First-principles data

[HSE06+BSE] orthorhombic As2 O3 [Fdd2, no. 43]: lowest direct exciton binding energy = 1.071 eV, spectral position of the lowest-energy bright exciton = 4.085 eV, refractive index at 589 nm including excitonic effects = 2.063 [observed: As2 O3 (claudetite): refractive index 1.92 (at 589 nm, anisotropic crystal)]
[r2SCAN] orthorhombic Ba1 In5 Rh2 [Immm, no. 71]: barium 5p occupation number per atom = 6.0, EF-referenced center of mass of the occupied Ba 5p partial DOS = -13.66 eV, rhodium 4d occupation number per atom = 8.5, EF-referenced center of mass of the occupied Rh 4d partial DOS = -2.16 eV, indium 5s occupation number per atom = 1.1, EF-referenced center of mass of the occupied In 5s partial DOS = -5.54 eV
[r2SCAN] Pd14AgAl [Amm2]: plasma frequency = 4.16 eV, root-mean-square Fermi velocity = 3.03 ×10⁵ m/s, product of resistivity and mean free path = 10.6 ×10⁻¹⁶ Ω m², minimum plasma frequency = 3.17 eV, highest plasma frequency ωp in any direction = 4.77 eV, ρ × λ (best axis) = 8.28 ×10⁻¹⁶ Ω m²
[r2SCAN] monoclinic Ag2 Al4 Sr3 [C2/m, no. 12]: average atomic basin volume of strontium from Bader analysis = 21.8 Å3, average atomic basin volume of silver from Bader analysis = 34.8 Å3, average atomic basin volume of aluminum from Bader analysis = 26.9 Å3
[r2SCAN] tetragonal Ge6 Mg1 Rh4 [I-42m, no. 121]: rhodium 4d occupation number per atom = 8.4, EF-referenced center of mass of the occupied Rh 4d partial DOS = -3.56 eV, germanium 4s occupation number per atom = 1.5, EF-referenced center of mass of the occupied Ge 4s partial DOS = -9.15 eV, germanium 4p occupation number per atom = 2.6, EF-referenced center of mass of the occupied Ge 4p partial DOS = -3.88 eV
[AM05] rhombohedral Al3 As3 In2 P2 [R3m, no. 160], at 1.5 GPa: calculated band gap = 1.52 eV
[PBEsol with the coupling to phonons] tetragonal Al2 Zr3 [P42/mnm, no. 136]: Sommerfeld coefficient = 27.78 mJ/(mol K²)
[PBEsol] trigonal Al4 In2 N5 P1 [P3m1, no. 156]: atomic volume = 13.4 Å3/atom
[r2SCAN] orthorhombic Ac2 O6 Pu1 [Pnnm, no. 58]: effective electron mass in the b direction = 4.3 m0, effective mass of electrons along the crystallographic c axis = 8.0 m0, a-axis electron effective mass = 12 m0
[r2SCAN] Ti2GeO2 [C2/m]: atomic volume = 12.4 Å3/atom
[r2SCAN+rVV10] Ra6TeS5 [C2/m]: electric field gradient Vzz at Te = -0.50 ×10²¹ V/m², tellurium electric field gradient (EFG) asymmetry parameter = 0.07
[r2SCAN] PdAuAl [Cmcm]: interband contribution to ε2 at 3 eV = 8.0, interband contribution to ε2 at 5 eV = 5.5
[PET-MAD-S 1.6 (machine-learned potential)] cubic F6 Sn1 Tl2 [Fm-3m, no. 225]: atomic volume = 18.2 Å3/atom
[PBEsol] triclinic Cd2 Hg1 Sn2 Te5 [P1, no. 1]: atomic volume = 28.4 Å3/atom
[HSE06] rhombohedral Al3 Rh1 S6 [R-3, no. 148]: high-frequency dielectric constant = 8.37, optical refractive index = 2.89, birefringence magnitude = 0.357, optical reflectivity at photon energies below Eg = 0.236, optical polarizability = 29.7 Å³ per formula unit
[HSE06] monoclinic Cl8 Fe2 Pd1 [C2/m, no. 12]: calculated min. direct gap = 2.87 eV